First-principles data

We ran HSE06 on KCdMnBr₅ (C2/c) and found that its max abs(m) in Mn atomic spheres is 4.42 μ_B. When TlCe₂Se₆ (Immm) is calculated with HSE06, the max abs(m) in Ce atomic spheres is 0.81 μ_B and the max abs(m) in Se atomic spheres is 0.11 μ_B. When CuNi₂Br₆ (P1̄) is calculated with HSE06, the max abs(m) in Ni atomic spheres is 1.64 μ_B, the max abs(m) in Cu atomic spheres is 0.58 μ_B and the max abs(m) in Br atomic spheres is 0.16 μ_B. When RbScBr₃ (P6₃/mmc) is calculated with HSE06, the max abs(m) in Sc atomic spheres is 0.49 μ_B. We ran HSE06 on Pb₂VBr₆ (R3̄) and found that its max abs(m) in V atomic spheres is 2.56 μ_B. We ran HSE06 on Ra₂CrTaO₆ (Fm3̄m) and found that its max abs(m) in Cr atomic spheres is 2.52 μ_B. When Sr₃Co₂O₅Cl₂ (Imm2) is calculated with HSE06, the max abs(m) in Co atomic spheres is 2.92 μ_B. We ran HSE06 on SrCuAs₂O₇ (P2₁/c) and found that its max abs(m) in Cu atomic spheres is 0.77 μ_B. When FeInGaO4 (Imma) is calculated with HSE06, the max abs(m) in Fe atomic spheres is 3.51 μ_B. When K2Be2F7 (C2/m) is calculated with HSE06, the max abs(m) in F atomic spheres is 0.23 μ_B. When SrGa₃(BO₃)₄ (R32) is calculated with HSE06, the max abs(m) in O atomic spheres is 0.11 μ_B. When C₁₄H₁₂CuN₈S₂ (C2/c) is calculated with HSE06, the max abs(m) in Cu atomic spheres is 0.76 μ_B.